Simulation summary

According to r2SCAN+rVV10, Ti2CBi (Pmmn) has a density of states at the Fermi level of 0.36 per eV per atom. At the r²SCAN level, La2Mg5Y (I4/mmm) shows a density of states at the Fermi level of 0.84 per eV per atom. According to r²SCAN, BaLaNi4Si2 (P-6m2) has a density of states at the Fermi level of 0.65 per eV per atom. According to r²SCAN, K2PuPd3H12 (R-3m) has a density of states at the Fermi level of 0.18 per eV per atom.